First-principles data

half-Heusler GePdTi; rSCAN; unit-cell volume (Z = 4) 206.6 Å³
In2GaAlSe6 (space group P-6m2); LDA; cell volume V 236.9 Å³; number of formula units Z 1
Bi₃Br₂O₄Rb (space group Amm2, No. 38); r2SCAN; unit cell volume 437.2 Å³; number of formula units Z 2
Ge₄IrMn₂RuY₂ (space group C222, No. 21); PBEsol; cell volume (20 atoms) 336.5 Å³
GeSi (space group Iba2, No. 45); LDA; unit cell volume 300.4 Å³; number of formula units Z 8
NaSb3F10 (space group Cm); r2SCAN+D3; unit cell volume (28 atoms) 453.9 Å³
BaMgTe₂ (space group R3̄m, No. 166); PBEsol; unit cell volume (hexagonal axes) 398.3 Å³; number of atoms in the cell 12; volume per atom 33.19 Å³
antiperovskite CInLa₃; LDA; unit cell volume (5 atoms) 136.5 Å³; volume per atom 27.31 Å³
BaSrCu3AmO6 (space group P4mm); r2SCAN; unit-cell volume 174.0 Å³; number of formula units Z 1
Gd2Tl3Sn3 (space group Pmmm); r2SCAN; unit cell volume 212.4 Å³; number of formula units Z 1
Se₄SiTi (space group C2/m, No. 12); r2SCAN+rVV10; volume of the conventional unit cell 581.3 Å³; number of atoms in the cell 24; volume per atom 24.22 Å³
AuCl (gold(I) chloride) (space group P4₂/ncm, No. 138); r2SCAN+D3(BJ); cell volume V 195.6 Å³; number of formula units Z 4
Hg₄Se₅Zn (space group R3m, No. 160); Stillinger-Weber (force field); unit cell volume (hexagonal axes) 807.7 Å³; number of atoms in the cell 30
CeFeSi (space group P4/nmm, No. 129); r2SCAN; unit cell volume (6 atoms) 113.1 Å³; volume per atom 18.85 Å³
Mo₃S₃Se₂Te (space group Cm, No. 8); rev-vdW-DF2; unit cell volume (18 atoms) 360.7 Å³; volume per atom 20.04 Å³
C₃Hf₂Mo₂N (space group R3m, No. 160); LDA; unit cell volume (hexagonal axes, Z = 3) 258.8 Å³
CSi₅Sn₂ (space group Cmm2, No. 35); PET-MAD-S 1.6 (machine-learned potential); unit cell volume 325.4 Å³; number of formula units Z 2
PdTe₂ (palladium ditelluride) (space group P3̄m1, No. 164); PBE; cell volume 76.04 Å³; number of formula units Z 1
Au₅InLa (space group I4̄m2, No. 119); r2SCAN; unit cell volume 287.8 Å³; number of atoms in the cell 14
FeSeS (space group Pmn21); PBEsol; unit cell volume 86.69 Å³; number of formula units Z 2
Ge₂Ni₄Zr (space group P4₂/mnm, No. 136); r2SCAN; unit cell volume (14 atoms) 184.4 Å³
Si (space group Ia-3); Tersoff (force field); cell volume 293.3 Å³; number of atoms in the cell 16; volume per atom 18.33 Å³
ZrNbCGa (space group P-3m1); PBEsol; unit cell volume (8 atoms) 122.7 Å³
CoScSi (space group P6̄2m, No. 189); r2SCAN; unit cell volume 133.5 Å³; number of atoms in the cell 9